First-principles data

According to AM05, LiRbBr2 (space group Immm) has a calculated lowest direct band-gap energy E_dir of 4.316 eV.

At the HSE level, Na2FrI2Br (space group Cm) shows a calculated lowest direct band-gap energy E_dir of 4.122 eV.

According to SCAN+rVV10, a (010) film of RbAg2Cl3 (about 8 Å thick (on the ordered crystal's own axes), with Au for the outermost Ag) has a calculated lowest direct band-gap energy E_dir of 1.086 eV.

At the HSE level, Ba2BiSbO6 (space group R-3) (at 2 GPa) shows a calculated lowest direct band-gap energy E_dir of 4.028 eV.

At the HISS+SOC level, SnCu2MgSe4 (110) (space group Pmn2_1) (10.6 Å thin film) shows a calculated lowest direct band-gap energy E_dir of 1.968 eV.

At the r²SCAN level, ScZn2NO2 (space group Cmc2_1) (same cell size and shape as Zn2GaNO2) shows a calculated lowest direct band-gap energy E_dir of 3.039 eV.

According to HSE, CdZrF6 (cadmium hexafluorozirconate) (space group P-31c) has a calculated lowest direct band-gap energy E_dir of 8.118 eV.

At the GGA-PBEsol level, NiPtTi2Si2 (space group R3m) (+1.2% uniaxial strain parallel to [11-20]) shows a calculated lowest direct band-gap energy E_dir of 1.228 eV.